First-principles data

When BaNiZn (P4/nmm) is calculated with r2SCAN+rVV10, the volume per atom is 26.1 Å³ per atom.